| Crystal | Symmetry | Case | Functional | Work function [eV] |
|---|---|---|---|---|
| tetragonal Mn2Au(001) slab | No. 139 | outermost layer Mn, subsurface Au | r2SCAN meta-GGA | 3.15 |